Simulation summary

| crystal | symmetry | theory | result |
|---|---|---|---|
| BaPd2Si2 | Cmcm | r²SCAN | plasma frequency 3.46 eV; rms Fermi velocity 6.39 ×10⁵ m/s; resistivity times mean free path 27.2 ×10⁻¹⁶ Ω m²; lowest plasma frequency 3.07 eV; highest plasma frequency 3.76 eV; resistivity times mean free path along best axis 24.9 ×10⁻¹⁶ Ω m² |
| ScCo12B6 | R-3m | r²SCAN | plasma frequency 2.85 eV; rms Fermi velocity 2.07 ×10⁵ m/s; resistivity times mean free path 15.4 ×10⁻¹⁶ Ω m²; lowest plasma frequency 2.55 eV; highest plasma frequency 2.98 eV; resistivity times mean free path along best axis 15.2 ×10⁻¹⁶ Ω m² |
| Ti2Co2Pt | Cmcm | r²SCAN | plasma frequency 3.07 eV; rms Fermi velocity 3.45 ×10⁵ m/s; resistivity times mean free path 20.2 ×10⁻¹⁶ Ω m²; lowest plasma frequency 1.07 eV; highest plasma frequency 3.88 eV; resistivity times mean free path along best axis 12.7 ×10⁻¹⁶ Ω m² |
| Ti4Ni5Cu | P4/mmm | r²SCAN | plasma frequency 4.02 eV; rms Fermi velocity 3.26 ×10⁵ m/s; resistivity times mean free path 10.2 ×10⁻¹⁶ Ω m²; lowest plasma frequency 2.43 eV; highest plasma frequency 4.61 eV; resistivity times mean free path along best axis 7.69 ×10⁻¹⁶ Ω m² |
| MoRu2 | C2/m | r²SCAN | plasma frequency 5.55 eV; rms Fermi velocity 4.74 ×10⁵ m/s; resistivity times mean free path 8.12 ×10⁻¹⁶ Ω m²; lowest plasma frequency 4.98 eV; highest plasma frequency 6.33 eV; resistivity times mean free path along best axis 6.41 ×10⁻¹⁶ Ω m² |
| antiperovskite Ni3ZnC | - | r²SCAN | plasma frequency 3.72 eV; rms Fermi velocity 2.54 ×10⁵ m/s; resistivity times mean free path 10.6 ×10⁻¹⁶ Ω m² |
| PtAgBi6 | R-3 | r2SCAN+rVV10 | plasma frequency 4.57 eV; rms Fermi velocity 7.46 ×10⁵ m/s; resistivity times mean free path 18.7 ×10⁻¹⁶ Ω m²; lowest plasma frequency 4.56 eV; highest plasma frequency 4.59 eV; resistivity times mean free path along best axis 18.5 ×10⁻¹⁶ Ω m² |
| Cu3Au2Zn8 | Cmmm | r²SCAN | plasma frequency 6.82 eV; rms Fermi velocity 10.0 ×10⁵ m/s; resistivity times mean free path 11.2 ×10⁻¹⁶ Ω m²; lowest plasma frequency 6.56 eV; highest plasma frequency 6.98 eV; resistivity times mean free path along best axis 10.5 ×10⁻¹⁶ Ω m² |
| Y2Ni5Zn5 | Pmmm | r²SCAN | plasma frequency 4.64 eV; rms Fermi velocity 4.78 ×10⁵ m/s; resistivity times mean free path 11.7 ×10⁻¹⁶ Ω m²; lowest plasma frequency 3.24 eV; highest plasma frequency 6.57 eV; resistivity times mean free path along best axis 6.47 ×10⁻¹⁶ Ω m² |
| Ca2PtGe2 | P4/mbm | r²SCAN | plasma frequency 3.21 eV; rms Fermi velocity 6.19 ×10⁵ m/s; resistivity times mean free path 30.7 ×10⁻¹⁶ Ω m²; lowest plasma frequency 2.09 eV; highest plasma frequency 3.65 eV; resistivity times mean free path along best axis 24.8 ×10⁻¹⁶ Ω m² |
| CaLa2MgFe | P4/mmm | r²SCAN | plasma frequency 1.77 eV; rms Fermi velocity 2.60 ×10⁵ m/s; resistivity times mean free path 44.3 ×10⁻¹⁶ Ω m²; lowest plasma frequency 1.42 eV; highest plasma frequency 1.92 eV; resistivity times mean free path along best axis 38.9 ×10⁻¹⁶ Ω m² |
| ScMnRhPd | F-43m | r²SCAN | plasma frequency 4.55 eV; rms Fermi velocity 5.56 ×10⁵ m/s; resistivity times mean free path 14.3 ×10⁻¹⁶ Ω m²; spin polarisation of current -18 % |
| VFeIrZn | F-43m | r²SCAN | plasma frequency 2.09 eV; rms Fermi velocity 1.59 ×10⁵ m/s; resistivity times mean free path 21.1 ×10⁻¹⁶ Ω m² |
| Ag5Al7 | Amm2 | r²SCAN | plasma frequency 6.47 eV; rms Fermi velocity 9.55 ×10⁵ m/s; resistivity times mean free path 11.9 ×10⁻¹⁶ Ω m²; lowest plasma frequency 5.68 eV; highest plasma frequency 7.19 eV; resistivity times mean free path along best axis 10.0 ×10⁻¹⁶ Ω m² |
| Pd5PtAu2 | Pbam | r²SCAN | plasma frequency 5.06 eV; rms Fermi velocity 3.67 ×10⁵ m/s; resistivity times mean free path 8.98 ×10⁻¹⁶ Ω m²; lowest plasma frequency 4.98 eV; highest plasma frequency 5.20 eV; resistivity times mean free path along best axis 8.72 ×10⁻¹⁶ Ω m² |
| Fe5Co3 | P4/mmm | r²SCAN | plasma frequency 6.57 eV; rms Fermi velocity 7.57 ×10⁵ m/s; resistivity times mean free path 10.5 ×10⁻¹⁶ Ω m²; lowest plasma frequency 6.55 eV; highest plasma frequency 6.58 eV; resistivity times mean free path along best axis 9.88 ×10⁻¹⁶ Ω m² |